DFT results

[DFT-r2SCAN] PdAu₂F₈ [P2₁/c, no. 14]: average partial charge on palladium by Bader partitioning = 1.41 e, average partial charge on gold by Bader partitioning = 1.57 e, average partial charge on fluorine by Bader partitioning = -0.57 e
[DFT-r2SCAN] TiNiPtGa [F-43m, no. 216]: average partial charge on titanium by Bader partitioning = 1.53 e, average partial charge on nickel by Bader partitioning = -0.38 e, average partial charge on platinum by Bader partitioning = -1.53 e, average partial charge on gallium by Bader partitioning = 0.39 e
[DFT-r2SCAN] Mg3(PO4)2 [P-1]: average partial charge on magnesium by Bader partitioning = 1.78 e, average partial charge on phosphorus by Bader partitioning = 3.89 e, average partial charge on oxygen by Bader partitioning = -1.64 e
[DFT-r2SCAN] Rb₃BiPa₂O₉ [P-3m1, no. 164]: average partial charge on rubidium by Bader partitioning = 0.84 e, average partial charge on bismuth by Bader partitioning = 2.58 e, average partial charge on protactinium by Bader partitioning = 2.96 e, average partial charge on oxygen by Bader partitioning = -1.23 e
[r2SCAN+U+rVV10] MnI₂·2H₂O [C2/m, no. 12]: average partial charge on manganese by Bader partitioning = 1.40 e, average partial charge on oxygen by Bader partitioning = -1.26 e, average partial charge on hydrogen by Bader partitioning = 0.61 e, average partial charge on iodine by Bader partitioning = -0.65 e
[DFT-r2SCAN] Eu2SiO4 [P21/c]: average partial charge on europium by Bader partitioning = 1.59 e, average partial charge on silicon by Bader partitioning = 3.28 e, average partial charge on oxygen by Bader partitioning = -1.62 e
[DFT-r2SCAN] PuCoGa [P-62m, no. 189]: average partial charge on plutonium by Bader partitioning = 1.03 e, average partial charge on cobalt by Bader partitioning = -0.75 e, average partial charge on gallium by Bader partitioning = -0.28 e
[r2SCAN+U] Zn2FeCr3O8 [R-3m]: average partial charge on zinc by Bader partitioning = 1.35 e, average partial charge on iron by Bader partitioning = 1.91 e, average partial charge on chromium by Bader partitioning = 1.86 e, average partial charge on oxygen by Bader partitioning = -1.27 e
[r2SCAN+rVV10] Y3Bi2As [P-3m1]: average partial charge on yttrium by Bader partitioning = 1.74 e, average partial charge on bismuth by Bader partitioning = -1.66 e, average partial charge on arsenic by Bader partitioning = -1.89 e
[DFT-r2SCAN] Ca4Cu2Au5 [P2/m]: average partial charge on calcium by Bader partitioning = 1.43 e, average partial charge on copper by Bader partitioning = -0.49 e, average partial charge on gold by Bader partitioning = -0.95 e
[DFT-r2SCAN] NiAuZn2 [P4/mmm]: average partial charge on nickel by Bader partitioning = -0.23 e, average partial charge on gold by Bader partitioning = -0.57 e, average partial charge on zinc by Bader partitioning = 0.40 e
[DFT-r2SCAN] NaSF₅ [Pnma, no. 62]: average partial charge on sodium by Bader partitioning = 0.92 e, average partial charge on sulfur by Bader partitioning = 2.44 e, average partial charge on fluorine by Bader partitioning = -0.67 e
[DFT-r2SCAN] TiTa₅Sn₂ [P-4m2, no. 115]: average partial charge on titanium by Bader partitioning = 1.09 e, average partial charge on tantalum by Bader partitioning = 0.18 e, average partial charge on tin by Bader partitioning = -1.00 e
[r2SCAN+rVV10] La₆AsP₂Se₃ [C2/m, no. 12]: average partial charge on lanthanum by Bader partitioning = 1.63 e, average partial charge on arsenic by Bader partitioning = -1.77 e, average partial charge on phosphorus by Bader partitioning = -1.86 e, average partial charge on selenium by Bader partitioning = -1.43 e
[DFT-r2SCAN] LaMn₂Si [R3m, no. 160]: average partial charge on lanthanum by Bader partitioning = 1.39 e, average partial charge on manganese by Bader partitioning = -0.08 e, average partial charge on silicon by Bader partitioning = -1.24 e
[r2SCAN+U] MgMn₂V₄O₁₂ [C2, no. 5]: average partial charge on magnesium by Bader partitioning = 1.77 e, average partial charge on manganese by Bader partitioning = 1.63 e, average partial charge on vanadium by Bader partitioning = 2.21 e, average partial charge on oxygen by Bader partitioning = -1.15 e
[DFT-r2SCAN] LaSc₂MgPt₂ [P-3m1, no. 164]: average partial charge on lanthanum by Bader partitioning = 1.41 e, average partial charge on scandium by Bader partitioning = 1.47 e, average partial charge on magnesium by Bader partitioning = 1.38 e, average partial charge on platinum by Bader partitioning = -2.86 e
[DFT-r2SCAN] HfFePt₂ [I4/mmm, no. 139]: average partial charge on hafnium by Bader partitioning = 1.82 e, average partial charge on iron by Bader partitioning = 0.39 e, average partial charge on platinum by Bader partitioning = -1.10 e
[DFT-r2SCAN] Hf₂Ni₉As [P4/mmm, no. 123]: average partial charge on hafnium by Bader partitioning = 1.60 e, average partial charge on nickel by Bader partitioning = -0.33 e, average partial charge on arsenic by Bader partitioning = -0.23 e
[DFT-r2SCAN] Sc₂NbRh₅B₂ [P4/mbm, no. 127]: average partial charge on scandium by Bader partitioning = 1.67 e, average partial charge on niobium by Bader partitioning = 1.30 e, average partial charge on rhodium by Bader partitioning = -0.85 e, average partial charge on boron by Bader partitioning = -0.20 e
[DFT-r2SCAN] HfRuIrAl [F-43m, no. 216]: average partial charge on hafnium by Bader partitioning = 1.74 e, average partial charge on ruthenium by Bader partitioning = -1.32 e, average partial charge on iridium by Bader partitioning = -2.35 e, average partial charge on aluminum by Bader partitioning = 1.93 e
[DFT-r2SCAN] La₅PtAu₂ [Pbam, no. 55]: average partial charge on lanthanum by Bader partitioning = 1.20 e, average partial charge on platinum by Bader partitioning = -2.16 e, average partial charge on gold by Bader partitioning = -1.91 e
[DFT-r2SCAN] ZnGeAsP [R3m]: average partial charge on zinc by Bader partitioning = 0.63 e, average partial charge on germanium by Bader partitioning = 0.55 e, average partial charge on arsenic by Bader partitioning = -0.43 e, average partial charge on phosphorus by Bader partitioning = -0.75 e
[DFT-r2SCAN] WO3 [P212121]: average partial charge on tungsten by Bader partitioning = 3.18 e, average partial charge on oxygen by Bader partitioning = -1.06 e